Calculated properties

Calculations on a sheet of Re2SSe2Te (space group P-1) (1 layer) with PET-OMat-S+D3(BJ) (machine-learned potential) yield a cleaving energy of 0.5 J/m^2.
With rVV10, we obtain for a sheet of trigonal GeBiTe3 (space group P-31m) (3-layer) a cleaving energy of 0.4 J/m^2.
Calculations on a sheet of monoclinic WMoVSe6 (space group Cm) (1-layer) with r2SCAN+D3(BJ) yield a cleaving energy of 0.5 J/m^2.
Calculations on a sheet of rhombohedral VP2S6 (space group R3) (2-layer) with r2SCAN+rVV10 yield a cleaving energy of 0.3 J/m^2.
Calculations on a sheet of rhombohedral TaBSe (space group R-3m) (1-layer) with r2SCAN+D3(BJ) yield a cleaving energy of 0.6 J/m^2.
Calculations on a sheet of rhombohedral SiTe (silicon monotelluride) (space group R-3m) (3-layer) with rev-vdW-DF2 yield a cleaving energy of 0.4 J/m^2.
Calculations on a sheet of Sb2SSe2 (space group R3m) (1 layer) with r2SCAN+D3(BJ) yield a cleaving energy of 0.3 J/m^2.
Calculations on a sheet of monoclinic In2Ga6Se7S (space group Cm) (2-layer) with rVV10 yield a cleaving energy of 0.3 J/m^2.
Calculations on a sheet of Zr2Sn3S7Se3 (space group Cm) (2 layers) with HSE06+D3 yield a cleaving energy of 0.2 J/m^2.
Calculations on a sheet of Cu2VS4 (space group P-42m) (2 layers) with DFT (LDA) yield a cleaving energy of 0.3 J/m^2.
Calculations on a sheet of hexagonal GeS (germanium monosulfide) (space group P6_3mc) (2-layer) with DFT (LDA) yield a cleaving energy of 0.4 J/m^2.
Calculations on a sheet of monoclinic CdPSe2S (space group C2/m) (1-layer) with r2SCAN+D3(BJ) yield a cleaving energy of 0.3 J/m^2.
Calculations on a sheet of trigonal HfW2O8 (hafnium tungstate) (space group P-3m1) (3-layer) with r2SCAN+D3(BJ) yield a cleaving energy of 0.6 J/m^2.
With r2SCAN+D3(BJ), we obtain for a sheet of monoclinic NbAsSe5 (space group P2_1/m) (2-layer) a cleaving energy of 0.5 J/m^2.
With r2SCAN+D3(BJ), we obtain for a sheet of monoclinic CuRuBr6 (space group C2/m) (1-layer) (remark: doubtful) a cleaving energy of 0.3 J/m^2.
Calculations on a sheet of orthorhombic Sn2Te3 (space group Pnma) (2-layer) with r2SCAN+rVV10 yield a cleaving energy of 0.4 J/m^2.